Simulation summary

Formula, Symmetry, Functional, Logarithmic volume derivative of the magnetic moment, K [GPa]
Al1 Mn1 Ru1 Ti1, #216, r²SCAN, 1.95, 139
As1 Fe1 Ge1 O1, #129, r²SCAN+rVV10, 0.05, 30.0
Ir1 O8 Sc2 Y1, #65, r²SCAN, 1.03, 166
Ruddlesden–Popper Sr₄Cr₃O₁₀, -, r²SCAN+U, 0.62, 158